Simulation summary

Crystal, Symmetry, Method, Remark, Result
hexagonal Sc2Ru12P7, No. 174, r2SCAN meta-GGA, -, volume 13.8 Å³ per atom
tetragonal BiSO, No. 139, rSCAN, -, hole mass (harmonic mean over directions) 0.321 m_e
monoclinic Sn3AsTeSe, No. 11, r2SCAN+rVV10, -, plasma frequency 3.06 eV; rms Fermi velocity 5.35 ×10⁵ m/s; resistivity times mean free path 31.2 ×10⁻¹⁶ Ω m²; lowest plasma frequency 2.16 eV; highest plasma frequency 4.11 eV; resistivity times mean free path along best axis 19.2 ×10⁻¹⁶ Ω m²
tetragonal Ti2Pt2InSb, No. 122, r2SCAN with spin–orbit coupling, "The undoped crystal's own electrons and holes change the coefficient by 10 μV/K or more up to 10¹⁸ per cm³ at 600 K and up to 10¹⁹ at 900 K, and the second set's often at heavier doping and lower temperature too. Those values hang on the gap, and on giving electrons and holes the same relaxation time", undoped Seebeck coefficient with scattering by density of states (600 K) 49 μV/K; undoped Seebeck coefficient with scattering by density of states (900 K) 145 μV/K